First-principles data

AsTe2 [P-3m1, trigonal] by r²SCAN+rVV10 -> absorption of a small sphere in water (400 to 700 nm) 5.2 μm²/μm³, absorption of a small sphere in water (700 to 1350 nm) 1.1 μm²/μm³
Y3Ru2Ge4 [C2/m, monoclinic] by DFT-r2SCAN -> absorption of a small sphere in water (400 to 700 nm) 15 μm²/μm³, absorption of a small sphere in water (700 to 1350 nm) 6.4 μm²/μm³
YbNi2 [Fd-3m] by DFT-r2SCAN -> absorption of a small sphere in water (400 to 700 nm) 17 μm²/μm³, absorption of a small sphere in water (700 to 1350 nm) 4.7 μm²/μm³
YNiAl4 [Pmma, orthorhombic] by DFT-r2SCAN -> absorption of a small sphere in water (400 to 700 nm) 11 μm²/μm³, absorption of a small sphere in water (700 to 1350 nm) 3.3 μm²/μm³
Ca3Al2Si2 [Immm, orthorhombic] by DFT-r2SCAN -> absorption of a small sphere in water (400 to 700 nm) 12 μm²/μm³, absorption of a small sphere in water (700 to 1350 nm) 5.0 μm²/μm³
Mg2CuGa3 [Pmm2, orthorhombic] by DFT-r2SCAN -> absorption of a small sphere in water (400 to 700 nm) 10 μm²/μm³, absorption of a small sphere in water (700 to 1350 nm) 3.3 μm²/μm³
SrNb2Ir2 [I4/mmm, tetragonal] by DFT-r2SCAN -> absorption of a small sphere in water (400 to 700 nm) 13 μm²/μm³, absorption of a small sphere in water (700 to 1350 nm) 7.2 μm²/μm³
TbOsB4 [Pbam, orthorhombic] by DFT-r2SCAN -> absorption of a small sphere in water (400 to 700 nm) 10 μm²/μm³, absorption of a small sphere in water (700 to 1350 nm) 6.8 μm²/μm³